First-principles data

Al1 Ga1 In1 N3 (space group P3m1)
functional: SCAN
unit cell volume (Z = 1): 74.19 Å³

Fe1 Na2 Nb1 O6 (space group P2_1/c)
functional: DFT (PBE)
unit cell volume (20 atoms): 217.6 Å³

Ba2 O4 Ta1 (space group P4/mmm)
functional: r2SCAN meta-GGA
unit cell volume (Z = 2): 224.1 Å³

Cd3 Pb1 S4 (space group Pm-3m)
functional: r2SCAN meta-GGA
unit cell volume: 175.2 Å³
number of atoms in the cell: 8

Ba1 Hf1 O6 Sr1 Ti1 (space group F-43m)
functional: DFT (PBE)
unit cell volume (40 atoms): 541.9 Å³

Si1 Te1 Zr1 (space group P4/nmm)
functional: DFT (PBE)
remark: doubtful: it relaxed to a cell whose proportions differ from the given one's by over 8%
unit cell volume: 138.6 Å³
number of formula units Z: 2

Hg1 O6 Sr2 W1 (space group P2_1/c)
functional: SCAN
unit cell volume (20 atoms): 282.8 Å³

Fe1 Na1 O6 Y2 (space group R-3)
functional: r2SCAN meta-GGA
unit cell volume (hexagonal axes, 30 atoms): 349.0 Å³

Hg1 Se1 Te1 Zn1 (space group Cm)
functional: DFT-LDA
unit cell volume: 443.1 Å³
number of atoms in the cell: 16

As1 B4 P2 Sb1 (space group R3m)
functional: PET-OMat-S (machine-learned potential)
unit cell volume (hexagonal axes): 334.3 Å³
number of formula units Z: 3

BaPdIn (space group C2/m)
functional: r2SCAN meta-GGA
unit cell volume (Z = 4): 353.3 Å³
volume per atom: 29.44 Å³

KHCO3 (space group P2_1/c)
functional: r2SCAN+rVV10
unit cell volume (Z = 4): 291.4 Å³
volume per atom: 12.14 Å³

Ga4 Lu1 Ti2 (space group I4/mmm)
functional: r2SCAN meta-GGA
unit cell volume: 240.1 Å³
number of formula units Z: 2

C8 Na1 Sb2 Ta1 Zr8 (space group P3m1)
functional: r2SCAN meta-GGA
unit cell volume: 299.8 Å³
number of formula units Z: 1

Ag1 F4 Yb1 (space group I4/mcm)
functional: r2SCAN meta-GGA
unit cell volume: 334.3 Å³
number of atoms in the cell: 24

N6 Nb3 Ti1 (space group P2_1/m)
functional: r2SCAN meta-GGA
unit cell volume: 195.0 Å³
number of formula units Z: 2

Ag2 As2 Ba1 (space group I4/mmm)
functional: SevenNet-l3i5 (machine-learned potential)
unit cell volume: 242.7 Å³
number of formula units Z: 2
volume per atom: 24.27 Å³

As1 Ga3 Sb2 (space group Imm2)
functional: MACE-MPA-0 (machine-learned potential)
unit cell volume (Z = 2): 332.5 Å³

L12 Mn3Ge (space group Pm-3m)
functional: MS-PBEl
remark: doubtful
unit cell volume: 49.47 Å³
number of formula units Z: 1
volume per atom: 12.37 Å³

ordered AlAs0.5Sb0.5 (space group P-4m2)
functional: PET-MAD-S 1.6 (machine-learned potential)
unit cell volume: 104.6 Å³
number of atoms in the cell: 4

Cu4 Gd1 Pt1 (space group F-43m)
functional: DFT (PBE)
unit cell volume (24 atoms): 358.1 Å³

Bi1 O6 Sr2 Y1 (space group Fm-3m)
functional: DFT (PBE)
unit cell volume: 628.8 Å³
number of formula units Z: 4
volume per atom: 15.72 Å³

Cu1 Hf1 Zr2 (space group P4/mmm)
functional: optB88-vdW
unit cell volume (4 atoms): 79.35 Å³
volume per atom: 19.84 Å³

RbLi2H3 (space group I4/mmm)
functional: DFT (PBEsol)
unit cell volume: 154.1 Å³
number of formula units Z: 2

Ga3AlP3Sb (space group R3m)
functional: r2SCAN meta-GGA
unit cell volume (hexagonal axes): 535.6 Å³
number of formula units Z: 3

S1 Se1 Ti1 (space group I2_12_12_1)
functional: optB88-vdW
unit cell volume: 318.4 Å³
number of atoms in the cell: 12

AlCu3 (space group Pmmm)
functional: DFT (PBEsol)
unit cell volume: 48.18 Å³
number of formula units Z: 1

Au1 La1 S1 (space group P4/nmm)
functional: r2SCAN+rVV10
unit cell volume (6 atoms): 140.8 Å³

FeAsS (space group P21/c)
functional: r2SCAN+rVV10
unit cell volume: 169.1 Å³
number of formula units Z: 4

LaAgPb2Al (space group I-4m2)
functional: DFT (PBEsol)
unit cell volume: 256.4 Å³
number of atoms in the cell: 10
volume per atom: 25.64 Å³

gamma-TiCu
functional: PET-OMAD-S (machine-learned potential)
unit cell volume (4 atoms): 55.27 Å³

Mg2 Se3 Te1 Zn2 (space group Fmm2)
functional: DFT (PBE)
unit cell volume: 857.6 Å³
number of formula units Z: 4
volume per atom: 26.80 Å³